With r2SCAN+U+rVV10, we obtain for Cs6Fe2O5 (Cm) a Pugh's ratio B/G of 3.33, a longitudinal wave speed cL of 3.03 km/s, a vt of 1.40 km/s, an average sound velocity of 1.58 km/s, a Debye temperature θD of 161 K and a glass limit of κ_lat of 0.38 W m⁻¹ K⁻¹.